First-principles data

We ran DD-r2SCANH with spin-orbit coupling on orthorhombic Mg$_2$AsN$_3$ in Cmc2$_1$, no. 36 and found that its calculated band gap is 5.05 eV. When Mg2V2IBr7 in Cm is calculated with r2SCAN+D3(BJ) (remark: not the ground state), the calculated band gap is 2.19 eV.